{"formula": "Zr3In", "sg": "Pm-3n, no. 223", "xc": "r²SCAN", "E_hull [meV atom⁻¹]": 15, "cohesive energy (E_coh) [eV/atom]": 5.15, "total DOS at the Fermi energy [per eV per atom]": 1.06, "unenhanced Sommerfeld coefficient γ [mJ/(mol K²)]": 10.04, "ρ [g cm⁻³]": 7.18}
{"formula": "rubidium sesquioxide (Rb4(O2)3)", "sg": "Fdd2, no. 43", "xc": "r²SCAN", "E_hull [meV atom⁻¹]": 0.0, "cohesive energy (E_coh) [eV/atom]": 3.02, "total DOS at the Fermi energy [per eV per atom]": 0.41, "unenhanced Sommerfeld coefficient γ [mJ/(mol K²)]": 9.7, "ρ [g cm⁻³]": 3.64, "experiment": "Rb4(O2)3 (I-43d): density = 3.53 g/cm³ (273 K)"}
{"formula": "YZr2N3", "sg": "P-3m1, no. 164", "xc": "r2SCAN+rVV10, harmonic", "high-to-low edge ratio of the lowest-lying vibrational band gap at the r2SCAN level (1 if no gap opens)": 1.57, "r2SCAN ZPE [meV atom⁻¹]": 61.7, "phonon entropy at 298 K calculated with r2SCAN [J/(mol K)]": 113.4}
{"formula": "Sc3WN5", "sg": "P21/m, no. 11", "xc": "PET-MAD, harmonic, at constant volume, on a structure that the potential relaxed and DFT didn't", "harmonic phonon heat capacity at 298 K calculated with a machine-learned potential [J/(mol K)]": 164.7}
{"formula": "Zr4PS5", "sg": "C2/m", "xc": "r²SCAN", "E_hull [meV atom⁻¹]": 25, "cohesive energy (E_coh) [eV/atom]": 5.85, "total DOS at the Fermi energy [per eV per atom]": 0.39, "unenhanced Sommerfeld coefficient γ [mJ/(mol K²)]": 9.1, "ρ [g cm⁻³]": 4.36}
{"formula": "PtCuAg2", "sg": "R3m, no. 160", "xc": "r²SCAN", "E_hull [meV atom⁻¹]": 68, "cohesive energy (E_coh) [eV/atom]": 3.85, "total DOS at the Fermi energy [per eV per atom]": 0.33, "unenhanced Sommerfeld coefficient γ [mJ/(mol K²)]": 3.12, "ρ [g cm⁻³]": 12.88, "formation energy with SOC [eV/atom]": -0.017}
{"formula": "NiPd2Pt5", "sg": "I4/mmm, no. 139", "xc": "r²SCAN", "E_hull [meV atom⁻¹]": 0.0, "cohesive energy (E_coh) [eV/atom]": 5.23, "total DOS at the Fermi energy [per eV per atom]": 1.03, "unenhanced Sommerfeld coefficient γ [mJ/(mol K²)]": 19.44, "ρ [g cm⁻³]": 17.57, "formation energy with SOC [eV/atom]": -0.068}
{"formula": "Pd5Ge2", "sg": "C2/c", "xc": "r²SCAN", "E_hull [meV atom⁻¹]": 49, "cohesive energy (E_coh) [eV/atom]": 4.47, "total DOS at the Fermi energy [per eV per atom]": 0.30, "unenhanced Sommerfeld coefficient γ [mJ/(mol K²)]": 4.97, "ρ [g cm⁻³]": 10.46}
{"formula": "CaIrSi2", "sg": "Cmcm, no. 63", "xc": "r²SCAN", "E_hull [meV atom⁻¹]": 75, "cohesive energy (E_coh) [eV/atom]": 5.38, "total DOS at the Fermi energy [per eV per atom]": 0.33, "unenhanced Sommerfeld coefficient γ [mJ/(mol K²)]": 3.08, "ρ [g cm⁻³]": 6.57, "formation energy with SOC [eV/atom]": -0.739}
{"formula": "Sc6Ir5Ge", "sg": "Immm, no. 71", "xc": "r²SCAN", "E_hull [meV atom⁻¹]": 66, "cohesive energy (E_coh) [eV/atom]": 6.33, "total DOS at the Fermi energy [per eV per atom]": 0.27, "unenhanced Sommerfeld coefficient γ [mJ/(mol K²)]": 7.7, "ρ [g cm⁻³]": 10.65, "formation energy with SOC [eV/atom]": -1.005}
{"formula": "D023 MnPd3", "sg": "I4/mmm", "xc": "r²SCAN", "C_V at 50 K [J/(mol K)]": 31.2, "C_V at 100 K [J/(mol K)]": 69.2, "C_V at 200 K [J/(mol K)]": 90.4, "C_V at 298 K [J/(mol K)]": 95.2, "C_V at 600 K [J/(mol K)]": 98.8, "C_V at 1000 K [J/(mol K)]": 99.2}
{"formula": "Nb2Te2S", "sg": "P21/m, no. 11", "xc": "r²SCAN", "E_hull [meV atom⁻¹]": 37, "cohesive energy (E_coh) [eV/atom]": 4.85, "total DOS at the Fermi energy [per eV per atom]": 0.37, "unenhanced Sommerfeld coefficient γ [mJ/(mol K²)]": 4.40, "ρ [g cm⁻³]": 6.80, "formation energy with SOC [eV/atom]": -0.778}
{"formula": "GdCoC2", "sg": "Amm2, no. 38", "xc": "r²SCAN", "E_hull [meV atom⁻¹]": 14, "cohesive energy (E_coh) [eV/atom]": 6.33, "total DOS at the Fermi energy [per eV per atom]": 0.32, "unenhanced Sommerfeld coefficient γ [mJ/(mol K²)]": 3.00, "ρ [g cm⁻³]": 8.15}
{"formula": "La3Pd4Ga4", "sg": "Immm, no. 71", "xc": "r²SCAN", "E_hull [meV atom⁻¹]": 17, "cohesive energy (E_coh) [eV/atom]": 4.46, "total DOS at the Fermi energy [per eV per atom]": 0.69, "unenhanced Sommerfeld coefficient γ [mJ/(mol K²)]": 17.8, "ρ [g cm⁻³]": 7.86}
{"formula": "Be7BO7N", "sg": "P3m1", "xc": "r2SCAN, harmonic, at constant volume", "r2SCAN harmonic phonon heat capacity at 298 K [J/(mol K)]": 192}
{"formula": "CrCo2Pt", "sg": "P4/mmm", "xc": "r²SCAN", "E_hull [meV atom⁻¹]": 158, "cohesive energy (E_coh) [eV/atom]": 4.74, "total DOS at the Fermi energy [per eV per atom]": 0.65, "unenhanced Sommerfeld coefficient γ [mJ/(mol K²)]": 6.12, "ρ [g cm⁻³]": 12.03, "formation energy with SOC [eV/atom]": -0.078}
{"formula": "amorphous 68.1Al2O3·27.6HfO2·4.3Ta2O5", "xc": "r2SCAN+rVV10", "remark": "a learned potential made the glass", "phonon entropy at room temperature [k_B per atom]": 1.76, "zero-point vibrational energy (ZPVE) [meV atom⁻¹]": 85.9}
{"formula": "Ir2Si", "sg": "Fm-3m, no. 225", "xc": "r²SCAN", "E_hull [meV atom⁻¹]": 31, "cohesive energy (E_coh) [eV/atom]": 6.84, "total DOS at the Fermi energy [per eV per atom]": 0.78, "unenhanced Sommerfeld coefficient γ [mJ/(mol K²)]": 5.55, "ρ [g cm⁻³]": 15.52, "formation energy with SOC [eV/atom]": -0.514, "experiment": "Ir2Si (Pnma): density = 17.066 g/cm³ (X-ray)"}
{"formula": "PrRu2Ge2", "sg": "I4/mmm, no. 139", "xc": "r²SCAN", "E_hull [meV atom⁻¹]": 0.0, "total DOS at the Fermi energy [per eV per atom]": 0.41, "unenhanced Sommerfeld coefficient γ [mJ/(mol K²)]": 4.80, "ρ [g cm⁻³]": 8.77}
{"formula": "Ti70Zr22Cu8 amorphous alloy", "xc": "r²SCAN", "remark": "a learned potential made the glass", "D(E_F) [per eV per atom]": 1.2, "γ_band [×10⁻⁴ k_B/K per atom]": 3.2}
{"formula": "YCr2O6", "sg": "P-31m, no. 162", "xc": "PBEsol+DMFT", "Sommerfeld constant [mJ/(mol K²)]": 100.80}
{"formula": "Mn2Al3", "sg": "P4132, no. 213", "xc": "PBEsol+DMFT at 600 K with a fixed double counting", "magnetic-ion share of the DMFT DOS at the gap edge where that share is smaller (0 if gapless or if a wide band sets the gap) [%]": 0.00, "electronic heat capacity coefficient by DMFT [mJ/(mol K²)]": 12.0}
{"formula": "Hf2C", "sg": "P-3m1, no. 164", "xc": "r²SCAN", "E_hull [meV atom⁻¹]": 47, "cohesive energy (E_coh) [eV/atom]": 7.51, "total DOS at the Fermi energy [per eV per atom]": 0.57, "unenhanced Sommerfeld coefficient γ [mJ/(mol K²)]": 4.05, "ρ [g cm⁻³]": 12.41, "formation energy with SOC [eV/atom]": -0.731}
{"formula": "Ag2BiCl6", "sg": "P42/mnm, no. 136", "xc": "r2SCAN+rVV10", "E_hull [meV atom⁻¹]": 29, "cohesive energy (E_coh) [eV/atom]": 2.73, "total DOS at the Fermi energy [per eV per atom]": 0.47, "unenhanced Sommerfeld coefficient γ [mJ/(mol K²)]": 9.99, "ρ [g cm⁻³]": 4.53, "formation energy with SOC [eV/atom]": -0.825}
{"formula": "a-Ge32Sb29Te29Se10", "xc": "r2SCAN+rVV10", "remark": "a learned potential made the glass", "phonon entropy at room temperature [k_B per atom]": 5.42, "zero-point vibrational energy (ZPVE) [meV atom⁻¹]": 21.5}
{"formula": "ordered Ta2W0.5Mo2.5", "sg": "P4/mmm, no. 123", "xc": "r²SCAN", "E_hull [meV atom⁻¹]": 13, "cohesive energy (E_coh) [eV/atom]": 6.97, "total DOS at the Fermi energy [per eV per atom]": 0.47, "unenhanced Sommerfeld coefficient γ [mJ/(mol K²)]": 5.50, "ρ [g cm⁻³]": 14, "formation energy with SOC [eV/atom]": -0.184}
{"formula": "IrPt2B2", "sg": "C2/m, no. 12", "xc": "r²SCAN", "E_hull [meV atom⁻¹]": 75, "cohesive energy (E_coh) [eV/atom]": 6.37, "total DOS at the Fermi energy [per eV per atom]": 0.28, "unenhanced Sommerfeld coefficient γ [mJ/(mol K²)]": 3.35, "ρ [g cm⁻³]": 16.47, "formation energy with SOC [eV/atom]": -0.169}
{"formula": "Ti3VCo4", "sg": "P4/mmm, no. 123", "xc": "PBEsol+DMFT", "Sommerfeld constant [mJ/(mol K²)]": 53.040}
{"formula": "CoRuAu2", "sg": "I-4m2", "xc": "PBEsol+DMFT", "Sommerfeld constant [mJ/(mol K²)]": 166.60}
{"formula": "ordered Ta0.75Nb0.25FeCoGa", "sg": "P-43m, no. 215", "case": "-3% (111) biaxial strain", "xc": "PBEsol+DMFT", "Sommerfeld constant [mJ/(mol K²)]": 21.348}
{"formula": "K2BiO3", "sg": "C2/m", "xc": "r²SCAN", "E_hull [meV atom⁻¹]": 44, "cohesive energy (E_coh) [eV/atom]": 3.49, "total DOS at the Fermi energy [per eV per atom]": 0.07, "unenhanced Sommerfeld coefficient γ [mJ/(mol K²)]": 0.96, "ρ [g cm⁻³]": 5.39, "formation energy with SOC [eV/atom]": -1.332}
{"formula": "LaY2Ag2Al7", "sg": "R-3m, no. 166", "xc": "r²SCAN", "E_hull [meV atom⁻¹]": 0.0, "cohesive energy (E_coh) [eV/atom]": 4.11, "total DOS at the Fermi energy [per eV per atom]": 0.39, "unenhanced Sommerfeld coefficient γ [mJ/(mol K²)]": 10.9, "ρ [g cm⁻³]": 5.01}